First-principles data

We ran DFT (PBEsol) on cubic Li2LaRuO6 (Fm-3m, No. 225) and found that its cell volume (40 atoms) is 583.2 Å³ and its volume per atom is 14.58 Å³.
We ran DFT (r2SCAN) on monoclinic Zr5V (C2/m, No. 12) and found that its cell volume is 257.9 Å³, its number of atoms in the cell is 12 and its volume per atom is 21.49 Å³.
When rhombohedral PtNi (R-3m, No. 166) is calculated with CHGNet 0.3.0 (machine-learned potential), the cell volume (hexagonal axes) is 80.96 Å³ and the number of atoms in the cell is 6.
We ran PET-MAD-S 1.6 (machine-learned potential) on tetragonal AgInTe2 (silver indium telluride) (I-42m, No. 121) and found that its cell volume (16 atoms) is 548.7 Å³.